Calculated properties

When orthorhombic Mn2B is calculated with the RPA on a reaction (on r²SCAN's orbitals, with some energies from r²SCAN) (remark: from its rivals), the RPA energy released on N2 uptake is 3.19 eV per molecule.